[r2SCAN meta-GGA] LaRh2Si2 (No. 129): calculated band gap = 0.00 eV
[HSE06 hybrid DFT] NaBiSe2 (No. 141): calculated band gap = 0.91 eV
[HSE06 hybrid DFT] CsGa2H3P2O10 (No. 14): calculated band gap = 6.54 eV
[G0W0 from r2SCAN] defect stannite HgIn2Te4, on the r2SCAN+rVV10 structure: calculated band gap = 1.34 eV; vs expt.: band gap 0.9 eV (defect stannite, single crystal, 300 K, direct, E perpendicular to c, electroreflectance)
[r2SCAN meta-GGA] CaLaPd5Sn2 (No. 123): calculated band gap = 0.00 eV
[r2SCAN meta-GGA] MnCo2Ga3 (P4/mmm): calculated band gap = 0.00 eV
[HSE06 hybrid DFT] Lu2NAs (No. 166): calculated band gap = 0.00 eV
[r2SCAN meta-GGA] PrEr3S6 (No. 11) (remark: 4f levels left out): calculated band gap = 1.31 eV
[r2SCAN meta-GGA] Ce2Pt2Pb (No. 127): calculated band gap = 0.00 eV
[r2SCAN meta-GGA] Ta2Pd9Cu (No. 123): calculated band gap = 0.00 eV
[r2SCAN meta-GGA] Ti2SnO (No. 194): calculated band gap = 0.00 eV
[HSE06 hybrid DFT] Rb2KZn2F7 (No. 139): calculated band gap = 6.61 eV
[r2SCAN meta-GGA] NdNbO4 (neodymium niobate) (No. 15) (remark: 4f levels left out): calculated band gap = 4.23 eV
[WC] HfVSi2O7 (C2), at 4.5 GPa: calculated band gap = 1.08 eV
[HSE06 hybrid DFT] CsAgCo2Cl8 (No. 1): calculated band gap = 1.69 eV
[DFT-LDA] Ti2MnFe (No. 123), P4/mmm order with 67% unlike pairs: calculated band gap = 0.00 eV
[SCAN+rVV10] MgYIr2Ga2 (No. 164): calculated band gap = 0.00 eV
[DFT (PBEsol)] LiMgPtAl (No. 216): calculated band gap = 0.00 eV
[SCAN] Si2Ge3C (No. 44), +1% biaxial strain in the (001) plane: calculated band gap = 0.00 eV
[HSE06 hybrid DFT] BeBPS (No. 31): calculated band gap = 2.71 eV
[HSE06 hybrid DFT] PdPb (No. 63): calculated band gap = 0.00 eV
[r2SCAN+rVV10] Ti2ZnN MAX phase, -1.2% uniaxial strain along [1-100]: calculated band gap = 0.00 eV
[HSE06 hybrid DFT] AgInxGa1−xTe2 (x = 0.25) (No. 122), random solid solution: calculated band gap = 1.16 eV
[r2SCAN+SOC] ReFeNi (No. 156) (remark: not the ground state): calculated band gap = 0.00 eV